Calculations on Zn3P2 [P42/nmc, tetragonal] with the learned potential PET-MAD, at its own relaxed structure and not DFT's yield a volume in a learned potential, at its own relaxed structure of 18.06 Å³ per atom, a formation energy in a learned potential, at its own relaxed structures of -0.272 eV per atom and an energy above rivals in a learned potential, at its own relaxed structures of 21 meV per atom. Experiment gives Zn3P2 (tetragonal, P42/nmc) a formation enthalpy of -159 kJ/mol (298 K).
With the learned potential PET-MAD, at its own relaxed structure and not DFT's, we obtain for Mo3AuTe8 [P3m1, trigonal] a volume in a learned potential, at its own relaxed structure of 27.46 Å³ per atom, a formation energy in a learned potential, at its own relaxed structures of -0.163 eV per atom and an energy above rivals in a learned potential, at its own relaxed structures of 102 meV per atom.
Calculations on Zn3IrU2 [P63/mmc, hexagonal] with the learned potential PET-OMATPES, at its own relaxed structure and not DFT's yield a volume in a learned potential, at its own relaxed structure of 17.58 Å³ per atom, a formation energy in a learned potential, at its own relaxed structures of -0.364 eV per atom and an energy above rivals in a learned potential, at its own relaxed structures of 2 meV per atom.